Calculated properties

LiMgPtSn (space group F-43m); DFT (PBEsol); lowest optical phonon at the zone centre (negative if imaginary) 120.5 cm⁻¹; mean linear thermal expansion coefficient at 300 K 15.45 10⁻⁶/K; mean Grüneisen parameter at 300 K 1.955; heat capacity at constant pressure at 300 K 94.60 J/(mol K); entropy at 298.15 K 131.64 J/(mol K)
NbCo3C4 (space group Pm-3m); PBEsol+DMFT; electronic heat capacity coefficient γ 8.256 mJ/(mol K²)
non-crystalline 69.5In2O3–30.5WO3 (mol%); r2SCAN+rVV10 (remark: a learned potential made the glass); vibrational entropy at 300 K 2.68 k_B per atom; zero-point energy 63.6 meV/atom
Sr2LaIr9 (space group R-3m); DFT (r2SCAN); energy above hull 50 meV/atom; cohesive energy 6.30 eV/atom; states at Fermi level 0.80 per eV per atom; unenhanced Sommerfeld coefficient 22.6 mJ/(mol K²); density 15.23 g/cm³; formation energy with spin-orbit coupling -0.345 eV/atom
Ba4Sr3In (space group P4/mmm); DFT (r2SCAN); energy above hull 27 meV/atom; cohesive energy 2.15 eV/atom; states at Fermi level 0.52 per eV per atom; unenhanced Sommerfeld coefficient 9.76 mJ/(mol K²); density 3.42 g/cm³
CaCd2La (space group Fm-3m); PET-OMAD-S (machine-learned potential); lowest optical phonon at the zone centre (negative if imaginary) 67.20 cm⁻¹; mean linear thermal expansion coefficient at 300 K 15.45 10⁻⁶/K; mean Grüneisen parameter at 300 K 1.352; heat capacity at constant pressure at 300 K 99.76 J/(mol K); entropy at 298.15 K 192.12 J/(mol K)
a-Fe67B26P7; DFT (r2SCAN) (remark: a learned potential made the glass); vibrational entropy at 300 K 2.74 k_B per atom; zero-point energy 54.7 meV/atom
NH3 (space group P213); r2SCAN+rVV10; vibrational entropy (50 K) 3.6 J/(mol K); vibrational entropy (100 K) 13.2 J/(mol K); vibrational entropy (200 K) 32.0 J/(mol K); vibrational entropy (298 K) 47.2 J/(mol K); vibrational entropy (600 K) 82.0 J/(mol K); vibrational entropy (1000 K) 114.8 J/(mol K)